DFT results

In₂Ir₂Ba [I4/mmm, #139] / r2SCAN / conventional cell volume (Z = 2): 234.7 Å³
GaPtLi₂ [F4̄3m, #216] / MS2 / unit cell volume: 216.2 Å³ / number of formula units Z: 4 / volume per atom: 13.51 Å³
SnHfZn₂Mg₂O₈ [C2/m, #12] / HSE12 / cell volume: 322.4 Å³ / number of formula units Z: 2
ordered Sn₀.₅Si₁.₅GeC [P3m1, #156] / rVV10 / cell volume V (8 atoms): 133.7 Å³ / volume per atom: 16.72 Å³
PCl₈Br [P1, #1] / r2SCAN+D4 / cell volume V: 317.6 Å³ / number of formula units Z: 1 / volume per atom: 31.76 Å³
In2Ga3Al3N8 [Pm] / PET-OMAD-S (machine-learned potential) / volume of the conventional unit cell: 192.0 Å³ / number of formula units Z: 1
ZnSiO₃ [C2/m, #12] / PBE / cell volume (Z = 4): 197.4 Å³
ordered Rb₀.₅Li₀.₅TbS₂ [Cmcm, #63] / r2SCAN / volume of the conventional unit cell: 772.5 Å³ / number of atoms in the cell: 32
CdTl₃SbO₅ [P1̄, #2] / r2SCAN+rVV10 / unit cell volume (Z = 2): 361.6 Å³
Ga₈Zn [I4/mmm, #139] / r2SCAN / cell volume (Z = 2): 313.6 Å³ / volume per atom: 17.42 Å³
ZrMnGe [Pnma] / r2SCAN / unit cell volume (Z = 4): 204.7 Å³
CuAg₉ [P2/m, #10] / r2SCAN / unit-cell volume: 167.4 Å³ / number of atoms in the cell: 10
OsMnSi₄ [P4/mmm, #123] / PBEsol / unit-cell volume (6 atoms): 81.89 Å³
SnAgAu₂ [P4/mmm, #123] / LDA / volume of the conventional unit cell (4 atoms): 72.20 Å³ / volume per atom: 18.05 Å³
RuLuS₂ [R3̄m, #166] / PET-OMat-S (machine-learned potential) / conventional cell volume (hexagonal axes): 200.7 Å³ / number of formula units Z: 3
Zn₅Se₄S [R3m, #160] / r2SCAN / volume of the conventional unit cell (hexagonal axes): 662.4 Å³ / number of formula units Z: 3
In₂Pd₄Ba [I4/mcm, #140] / r2SCAN / volume of the unit cell (28 atoms): 586.3 Å³
Pb₃GeO [Pm3̄m, #221] / PBEsol / volume of the conventional unit cell: 119.9 Å³ / number of formula units Z: 1
Ti7C3 [R-3m] / r2SCAN / unit cell volume (hexagonal axes): 410.7 Å³ / number of formula units Z: 3 / volume per atom: 13.69 Å³
YAcNa₂TeS₃ [Pm, #6] / r2SCAN / unit cell volume: 217.1 Å³ / number of atoms in the cell: 8
Pd₃NbMg₂ [P4/mmm, #123] / BEEF-vdW / conventional cell volume (6 atoms): 98.56 Å³
BiBaAsO₆ [P312, #149] / PBEsol+D3(BJ) / cell volume V (Z = 1): 139.5 Å³
CrHf₄ [I4/m, #87] / HSE12s / unit cell volume (Z = 2): 207.1 Å³
Sn₃NiIr₇Ge [Cm, #8] / r2SCAN / unit cell volume (Z = 2): 370.6 Å³